Task: estimate the HSE06 result for Zn<sub>2</sub>SrN<sub>2</sub> (P-3m1).
Answer: volume of the conventional unit cell (5 atoms) 67.25 Å³